formula & space group & case & functional & remark & Sommerfeld coefficient [mJ/(mol K²)] \\
\hline
NiAg2Sn3 & P3m1 & - & PBEsol+DMFT & - & 8.496 \\
ZrTiAg & - & (101)-oriented film, around 10 angstroms thick, outermost silver swapped out for lithium & PBEsol+DMFT & - & 13.164 \\
Mn6Ga2SnSi3 & Cmmm & - & PBEsol+DMFT & - & 190.4 \\
Ta2FeSi2 & P4/mbm & under 6 GPa pressure & PBEsol+DMFT & - & 2.340 \\
(11-20) NiAs-type cobalt monoantimonide surface (CoSb) & - & d_slab = 3.8 Å & PBEsol+DMFT & - & 11.184 \\
RuAlO3 & R-3 & - & PBEsol+DMFT & - & 20.140 \\
Zr3Mo & P4/nmm & - & PBEsol+DMFT & - & 15.220 \\
(100) NbGeAs surface & P4/nmm & d_slab = 7.1 Å & PBEsol+DMFT & - & 4.371 \\
MgTi2TaO6 & R3 & -1.6% biaxial strain in the (0001) plane & PBEsol+DMFT & - & 18.64 \\
D022 VPt3 & I4/mmm & - & PBEsol+DMFT & - & 15.612 \\
V5MoN6 & P-62m & - & PBEsol+DMFT & - & 6.41 \\
Ni3S & Cmcm & at the lattice parameters of Pd3S & PBEsol+DMFT & - & 170.48 \\
HfMo3C2N2 & R-3m & - & PBEsol+DMFT & - & 15.104 \\
CoNiGa2 & P4/mmm & - & PBEsol+DMFT & - & 12.492 \\
TiNi5Sb & P4/mmm & at the lattice parameters of TiPd5Sb & PBEsol+DMFT & - & 13.923 \\
YZnNiSn2 & I-4m2 & - & PBEsol+DMFT & - & 3.165 \\
(100) CaNiPN surface & P4/nmm & d_slab = 5.4 Å & PBEsol+DMFT & - & 3.784 \\
MgNi2Te3 & P6322 & - & PBEsol+DMFT & - & 12.018 \\
Pt10CoNi & P2/m & - & PBEsol+DMFT & not the ground state & 124.8 \\
Sc3RhCo2 & I4/mmm & at 3 GPa & PBEsol+DMFT & - & 9.078 \\
LaRhPF & P4/nmm & - & PBEsol+DMFT & - & 4.256 \\
TiCo3Ni5 & Imm2 & - & PBEsol+DMFT & - & 125.55 \\
Ba2RuRhGe2 & P-4m2 & - & PBEsol+DMFT & - & 8.574 \\
Pd3Sn & I4/mmm & - & PBEsol+DMFT & - & 2.844 \\
NiSb2Se6 & C2/m & - & PBEsol+DMFT & - & 10.548 \\
tetragonal molybdenum digermanide (MoGe2) & - & - & PBEsol+DMFT & - & 1.323 \\
Sc2VMoGa2 & P-4m2 & - & PBEsol+DMFT & - & 21.990 \\
(10-10) NiAl6 surface & R-3 & d_slab = 10.5 Å & PBEsol+DMFT & - & 6.930 \\
1T-lithium titanium disulfide (LiTiS2) & - & - & PBEsol+DMFT & - & 7.088 \\
Fe3Ir8 & C2/m & [001]–[010] shear strain: +1.12% & PBEsol+DMFT & - & 54.76 \\
Ti2VSi2Ge & Cmmm & - & PBEsol+DMFT & - & 10.014 \\
BaMnGa2Ge & P4/mmm & ε_biax = -1.2% in the (100) plane & PBEsol+DMFT & - & 6.530 \\